Crystal; Symmetry; Method; Remark; Total spin moment [μB per formula unit]
cubic MgTiAu2; Fm-3m; r²SCAN; -; 0.00
W4Fe2Ge; I4/mmm; r²SCAN; the magnetic order is undecided; 5.21
Nb10Ge7; P-31m; r²SCAN; -; 0.00
orthorhombic CrFe; Cmme; r²SCAN; -; 0.00
orthorhombic NbSe5; Cmcm; rev-vdW-DF2; -; 0.00
orthorhombic Bi2MgO5; Pbca; HSE06; -; 0.00
BiInWSe5; P-3; r2SCAN+rVV10; -; 0.00
monoclinic BaBeS2; C2/c; r2SCAN+rVV10; -; 0.00
ZnNiCr4S8; F-43m; r²SCAN; -; 10.00
tetragonal FeIr4In3; P4/mmm; PBEsol; another spin order may be lower; 4.08
TmMn4Si2; P42/mnm; r²SCAN; 4f moments left out; 0.00
FeCoNi4B6; Cm; r²SCAN; another spin order may be lower; 1.30